First-principles data

Sm2Fe17H3 (R-3m)
functional: r2SCAN
Sm site magnetic moment without 4f moments: -0.21 μ_B